Computed values

Pd6Cu2Sn (C2/m, monoclinic) by r2SCAN → Pd 4d projected DOS at the Fermi level (states/eV per Pd atom) 0.42, Cu 3d projected DOS at the Fermi level (states/eV per Cu atom) 0.12, Sn 5s projected DOS at the Fermi level (states/eV per Sn atom) 0.092, Sn 5p projected DOS at the Fermi level (states/eV per Sn atom) 0.26
Ti5Pd5Pt2 (C2/m, monoclinic) by r2SCAN → Ti 3d projected DOS at the Fermi level (states/eV per Ti atom) 1.24, Pd 4d projected DOS at the Fermi level (states/eV per Pd atom) 0.23, Pt 5d projected DOS at the Fermi level (states/eV per Pt atom) 0.22
VNi3Rh (Cm, monoclinic) by r2SCAN → V 3d projected DOS at the Fermi level (states/eV per V atom) 1.18, Ni 3d projected DOS at the Fermi level (states/eV per Ni atom) 1.03, Rh 4d projected DOS at the Fermi level (states/eV per Rh atom) 0.78
NaCl-type thorium monoselenide by r²SCAN+rVV10 → Th 6d projected DOS at the Fermi level (states/eV per Th atom) 0.75, Th 5f projected DOS at the Fermi level (states/eV per Th atom) 0.51, Se 4p projected DOS at the Fermi level (states/eV per Se atom) 0.039